Q: What does PET-OMat-S (machine-learned potential) give for intermetallic Mn$_2$Ga$_2$AlIn (Amm2, orthorhombic)?
A: The conventional cell volume is 207.6 Å³, the number of atoms in the cell is 12 and the volume per atom is 17.30 Å³.